[r²SCAN] La₂NiPt₃As₄ [P4̄m2, No. 115]: mean Bader basin volume (La) = 21.1 Å³, mean Bader basin volume (Ni) = 14.3 Å³, mean Bader basin volume (Pt) = 21.4 Å³, mean Bader basin volume (As) = 17.9 Å³
[r²SCAN] C40 TaGe₂, dilute solid solution of silver (remark: it replaces Ge; with a chemical potential of 0.0 eV for the replaced atom): heat of solution from its element = 0.90 eV
[r2SCAN+rVV10] amorphous Zr₀.₈₅La₀.₁₅O₁.₁₇₂N₀.₅₀₂ (remark: a learned potential made the glass): harmonic heat capacity (100 K) = 0.170 J/(g K), harmonic heat capacity (150 K) = 0.260 J/(g K), harmonic heat capacity (200 K) = 0.329 J/(g K), harmonic heat capacity (250 K) = 0.379 J/(g K), harmonic heat capacity (300 K) = 0.414 J/(g K), harmonic heat capacity (400 K) = 0.459 J/(g K)
[r²SCAN] GdB2 [P6/mmm]: resistivity times mean free path along worst axis = 11.6 ×10⁻¹⁶ Ω m², spin polarisation of current = 34 %
[r²SCAN] MgSnSi₂O₆ [C2/c, No. 15]: distance to the next valence band = 0.44 eV
[r2SCAN+rVV10+SOC] Au₇Ag₅ [C2/m, No. 12], Pd atom occupying an Ag lattice site (next to 5 Ag and 7 Au), 1 out of 15: density of states within about 0.4 eV of the Fermi level = 0.265 states/eV per atom
[r2SCAN+rVV10 shifted to the HSE06 gap] Ba3Ga2Bi4 [C2/c]: refractive index at 589 nm (at 35° from c) = 3.59, refractive index at 589 nm (at 34° from a) = 3.96, refractive index at 589 nm (along b) = 4.46
[r²SCAN] AgGeTeO6 [C2/c]: largest spin moment within a sphere = 0.48 μB, best other order less best altermagnet = -5.8 meV per magnetic atom
[r2SCAN + spin-orbit coupling] SnSiP₃ [Pnma, No. 62] (remark: The undoped crystal's own electrons and holes change the coefficient by 10 μV/K or more up to 10²¹ per cm³ at 300 K, up to 10²¹ at 600 K and up to 10²¹ at 900 K, and the second set's often at heavier doping and lower temperature too. Those values, of which some even have their sign reversed, hang on the overlap, and on giving electrons and holes the same relaxation time. r2SCAN can close a real gap. HSE06 gives these bands no gap): undoped Seebeck coefficient (300 K) = -1 μV/K, undoped Seebeck coefficient (600 K) = -2 μV/K, undoped Seebeck coefficient (900 K) = -4 μV/K
[PBEsol] Fe₂NiZnN [P4/mmm, No. 123]: density of states within about 0.4 eV of the Fermi level = 0.816 states/eV per atom, spin polarisation near the Fermi level = -26.13 %, largest spin moment on one atom = 1.705 μB
[r²SCAN] Sc2MgAg [P4mm]: nearest neighbours (Mg–Ag) = 2.89 Å, nearest neighbours (Sc–Ag) = 2.95 Å, nearest neighbours (Sc–Mg) = 3.12 Å
[PET-OMAD-S (machine-learned potential)] NbMo₂Ir [Ama2, No. 40]: energy of formation = -0.21 eV/atom
[r²SCAN] Ta₂Mn₃Ru [P6₃/mmc, No. 194]: mean Bader basin volume (Ta) = 15.5 Å³, mean Bader basin volume (Mn) = 12.1 Å³, mean Bader basin volume (Ru) = 18.3 Å³
[r²SCAN] Sc₃Pd₂Al [P4/mmm, No. 123]: shear modulus = 25.8 GPa, Young's modulus = 71.0 GPa, Poisson ratio = 0.37, density = 5.63 g/cm³, hydrostatic bulk modulus = 84.0 GPa, universal anisotropy index = 14
[HSE06] CaIrF₆·2H₂O [P2₁/c, No. 14]: sizes of the largest moments within atomic spheres (Ir) = 0.53 μB
[r²SCAN] ullmannite-type IrSbS: lowest optical phonon at the zone centre (negative if imaginary) = 109.6 cm⁻¹, mean electronic relative permittivity = 14.54, long-wavelength refractive index (mean over directions) = 3.814, birefringence (extraordinary less ordinary index) = 0.000
[PBEsol] Zr₂AuAs₄ [P4̄m2, No. 115], same cell size and shape as Zr₂CuAs₄: density of states within about 0.2 eV of the Fermi level = 0.289 states/eV per atom
[HSE12s] tetragonal rutile VO₂: net moment = 0.33 μB/atom
[r²SCAN] Ba₂ZrRuO₆ [Fm3̄m, No. 225], dilute solid solution of sulfur (remark: it replaces Zr; with a chemical potential of -9.59 eV for the replaced atom): heat of solution from its element = -0.58 eV
[r²SCAN] YAlO₂S [P4mm, No. 99]: mean on site force constant (Y) = 244 N/m, mean on site force constant (Al) = 260 N/m, mean on site force constant (O) = 229 N/m, mean on site force constant (S) = 137 N/m
[r²SCAN] LaZnAl [Imm2]: calculated band gap = 0.00 eV
[a photodiode's simulation (drift-diffusion, with HSE06's gap and AMSET on r2SCAN's bands)] ordered GaSe₀.₅S₀.₅ [P3̄m1, No. 164]: photodiode bandwidth = 22.86 GHz, bandwidth-efficiency product = 7.80 GHz, saturation current density = 5152.0 A/cm²
[r²SCAN] Y₃Cu₄Si₄ [Immm, No. 71]: shear modulus = 81.9 GPa, Young's modulus = 198 GPa, Poisson ratio = 0.21, density = 5.71 g/cm³, hydrostatic bulk modulus = 114 GPa, universal anisotropy index = 0.09
[r2SCAN + spin-orbit coupling] Au2SeS [Cm], electrons (remark: The undoped crystal's own electrons and holes change the coefficient by 10 μV/K or more up to 10¹⁸ per cm³ at 300 K, up to 10¹⁹ at 600 K and up to 10²⁰ at 900 K, and the second set's often at heavier doping and lower temperature too. Those values hang on the gap, and on giving electrons and holes the same relaxation time. r2SCAN usually makes a gap too narrow. HSE06 gives these bands a gap of 0.55 eV): highest power factor over relaxation time (300 K) = 9.2 ×10¹⁰ W/(m K² s), highest power factor over relaxation time (600 K) = 24 ×10¹⁰ W/(m K² s), highest power factor over relaxation time (900 K) = 40 ×10¹⁰ W/(m K² s)